DFT results

We ran SevenNet-0 (machine-learned potential) on indium(III) antimonide (InSb) [R-3m] and found that its unit cell volume (hexagonal axes, 6 atoms) is 173.1 Å³.